Computed values

Formula, Symmetry, Theory, Remark, Result
Ru3Ir, Pmmn, r²SCAN, -, cell volume V (Z = 2) 109.3 Å³
LuMnVO4, P4122, r²SCAN, -, cell volume V 341.0 Å³; number of atoms in the cell 28
Pd6Pt2Zn3Cd, I4mm, GGA-PBEsol, -, cell volume V 347.9 Å³; number of atoms in the cell 24; volume per atom 14.49 Å³
SrGa2Sb2O7, R32, r²SCAN+rVV10, -, "cell volume V (hexagonal axes, Z = 3) 598.3 Å³"
cesium tetratitanate, C2/m, HSE, -, cell volume V (Z = 4) 905.4 Å³; volume per atom 15.09 Å³
Cu3Au-type ZnPt3, -, HSE, -, cell volume V (Z = 1) 58.89 Å³
tungsten diboride, R-3m, GGA-PBEsol, -, cell volume V (hexagonal axes) 162.9 Å³; number of atoms in the cell 18
Al5P3As2, I-4m2, r²SCAN, -, cell volume V (20 atoms) 429.0 Å³
CaPtSi, I41md, r²SCAN, -, cell volume V 249.1 Å³; number of formula units Z 4
Ga2AlAs2Sb, P3m1, GGA-PBE, -, cell volume V 155.0 Å³; number of formula units Z 1
SrRu4Rh2As4, Amm2, GGA-PBE, -, cell volume V 350.9 Å³; number of formula units Z 2
MgLu3N, Pm-3m, DFT-LDA, -, cell volume V 98.93 Å³; number of atoms in the cell 5
germanium disulfide, Fdd2, GGA-PBEsol, -, cell volume V 1979 Å³; number of formula units Z 24
Y2ZnAl, Fm-3m, r²SCAN, -, cell volume V 370.4 Å³; number of atoms in the cell 16
anatase hafnia, -, MACE-MPA-0 (machine-learned potential), -, cell volume V (Z = 4) 171.0 Å³
Co3PdPt2, P3m1, revPBE, -, cell volume V 82.77 Å³; number of formula units Z 1
GdNi, Cmcm, r²SCAN, -, cell volume V 162.8 Å³; number of atoms in the cell 8; volume per atom 20.35 Å³
La5Pd6, Cmmm, r²SCAN, -, cell volume V 547.8 Å³; number of atoms in the cell 22
NbNiCu, Immm, r²SCAN, -, cell volume V (Z = 4) 157.7 Å³
Ga3AlP4, Cm, rVV10, -, cell volume V 337.4 Å³; number of formula units Z 2
Mo3SnS8, Pmm2, GFN1-xTB (tight binding), doubtful: it relaxed to a cell whose proportions differ from the given one's by over 8%, cell volume V 217.0 Å³; number of atoms in the cell 12
In6P2AsSb3, P3m1, SevenNet-l3i5 (machine-learned potential), -, cell volume V (Z = 1) 383.2 Å³
Sn3Ge4Te7, C2/m, PET-OMat-S (machine-learned potential), -, cell volume V (Z = 2) 826.3 Å³; volume per atom 29.51 Å³
Na3Ca5Bi6, R3, GGA-PBEsol, -, "cell volume V (hexagonal axes, Z = 3) 1307 Å³"
ZrNiZn2, F-43m, r²SCAN, -, cell volume V (16 atoms) 235.2 Å³
Li2Ba2CdTe2SeF2, Imm2, r²SCAN, -, cell volume V 511.0 Å³; number of atoms in the cell 20
TiPtIn, P63/mmc, PET-MAD-S 1.6 (machine-learned potential), -, cell volume V 103.8 Å³; number of formula units Z 2
cobalt(II) sulfide, F-43m, GGA-PBEsol, -, cell volume V 116.8 Å³; number of atoms in the cell 8; volume per atom 14.60 Å³
Lu5Sn3, P63/mcm, r²SCAN, -, cell volume V (Z = 2) 418.2 Å³
Cu2HgO4, I41/amd, r²SCAN, -, cell volume V (Z = 4) 348.6 Å³
Ca3Mg2Cu2P4, P-3m1, MACE-MPA-0+D3(BJ) (machine-learned potential), -, cell volume V 207.1 Å³; number of atoms in the cell 11
TaPd, P4/mmm, WC, -, cell volume V (2 atoms) 31.61 Å³; volume per atom 15.81 Å³